Computed values

Calculations on LaInTeO6 (P-31c) with HSE06 yield a calculated bandgap energy of 4.8 eV.

Calculations on HfZrTaS6 (R3) with TASK yield a calculated bandgap energy of 0.0 eV.

Calculations on MgZnC (P4222) with PBEsol yield a calculated bandgap energy of 0.5 eV.

Calculations on CsLu2F7 (Cmmm) with HSE06 yield a calculated bandgap energy of 8.8 eV.

In experiments on NaInO2 (R-3m), the band gap is 3.9 eV (powder). With revPBE+D3, we obtain for NaInO2 (R-3m) a calculated bandgap energy of 2.1 eV.

Calculations on B-type AlP3O9 (P21/c) with r2SCAN yield a calculated bandgap energy of 6.8 eV.

With HSE06, we obtain for Ce2NpPuP4 (P2/m) a calculated bandgap energy of 0.0 eV.

Calculations on Mn2NiSn (P4/mmm) with HSE06 yield a calculated bandgap energy of 0.0 eV.

With HSE06, we obtain for the TiAgAl2 (100) surface (I-4m2) (3.9 Å film) a calculated bandgap energy of 0.0 eV.

Calculations on C4H7BrClNS2 (Cc) with B3LYP yield a calculated bandgap energy of 3.9 eV.

With PBEsol, we obtain for D019 Fe3Ga (P63/mmc) (+1.6% biaxial strain in the (10-10) plane) a calculated bandgap energy of 0.0 eV.

With HSE06, we obtain for Rb2Na(O2)4 (C2/m) a calculated bandgap energy of 0.0 eV.